Q: What does r2SCAN+rVV10 shifted to the HSE06 gap give for K2CaCeTe4 (space group P2/m)?
A: The theoretical absorption threshold measured from the band-gap energy is 0.49 eV, the optical absorption edge at 10 μm⁻¹ (direct transitions only) is 2.02 eV, the absorption coefficient at 589 nm from direct transitions is 13 per μm and the ideal PCE at 0.5 μm absorber thickness (direct transitions only) is 19.4 %.

Task: estimate the r2SCAN+rVV10 result for the LaI₃ (010) surface (space group Cmcm) (outermost layer I, subsurface 2 I).
Answer: surface energy σ 0.12 J/m2

Q: What does GGA-PBEsol give for CsNaS (space group R-3m) (remark: doubtful)?
A: The directional harmonic mean hole mass ⟨1/mh*⟩⁻¹ is 6.812 m₀.

Q: What does r2SCAN+rVV10 give for Ba4RhAu (space group C2/c)?
A: The minimum Ba–Rh interatomic distance is 2.85 Å and the minimum Ba–Au interatomic distance is 3.21 Å.

Task: estimate the r²SCAN result for La3PtCu (space group C2/m).
Answer: average atomic basin volume of lanthanum from Bader analysis 28.7 Å³, average atomic basin volume of platinum from Bader analysis 32.4 Å³ and average atomic basin volume of copper from Bader analysis 24.6 Å³

Q: What does r²SCAN give for BeTa₄B₇ (space group P6₃/mmc)?
A: The shear modulus is 237 GPa and the Young's modulus E is 563 GPa.

Task: estimate the r²SCAN result for Ga₃AgAs₂Se₂ (space group P4̄m2) (600 K).
Answer: κph ∥ a 1.4 W/m·K, κph ∥ b 1.4 W/m·K and lattice thermal conductivity along the c axis 0.50 W/m·K

Task: estimate the r2SCAN+rVV10 result for C₆H₈N₂O₄ (space group P2₁/c).
Answer: energy above the convex hull 540 meV/atom, crystal binding energy relative to isolated atoms 4.44 eV/atom and crystal density 1.54 g/cm3

Task: estimate the r²SCAN result for TiIrPdGa (space group I-4m2).
Answer: imaginary dielectric function ε2 (interband only) at 3 eV 22 and imaginary dielectric function ε2 (interband only) at 5 eV 11

Task: estimate the r²SCAN result for Au₂YSi₂ (space group I4/mmm).
Answer: ħω_p,a 5.0 eV and plasma frequency ωp along c 5.0 eV

Task: estimate the r²SCAN result for Pd₅TiGe (space group P4/mmm).
Answer: energy of the highest-frequency phonon mode 34 meV

Task: estimate the r2SCAN+rVV10 with HSE06 band edges result for orthorhombic PtF₄(010) with a monoclinic SrGa₄O₇(100) overlayer.
Answer: hole barrier from SrGa₄O₇ into PtF₄ -0.86 eV and electron barrier from PtF₄ into SrGa₄O₇ 0.21 eV

Task: estimate the r²SCAN result for Zn₂Ir₃Y (space group P6/mmm).
Answer: average atomic basin volume of yttrium from Bader analysis 15.3 Å³, average atomic basin volume of iridium from Bader analysis 20.8 Å³ and average atomic basin volume of zinc from Bader analysis 11.5 Å³

Task: estimate the r2SCAN+U result for Ba2AcMoO6 (space group P21/c).
Answer: DOS effective mass md* of the conduction band 0.74 m₀, electron effective density of states (Nc) at 300 K 1.6e+19 per cm³, energy offset of the next same-spin conduction band 0.09 eV, energy of the opposite-spin conduction band minimum above the CBM 0.52 eV, mh 4.5 m₀ and hole density-of-states effective mass 4.3 m₀

Q: What does r2SCAN+U+rVV10 give for MnAg₂LaCl₈ (space group P1̄)?
A: The energy above the convex hull is 95 meV/atom and the crystal density is 3.90 g/cm3.

Q: What does r²SCAN give for AlNi₅P (space group P4/mmm)?
A: The optical absorption per unit volume of a small spherical particle in water between 400 and 700 nm is 18 μm²/μm³ and the optical absorption per unit volume of a small spherical particle in water between 700 and 1350 nm is 3.0 μm²/μm³.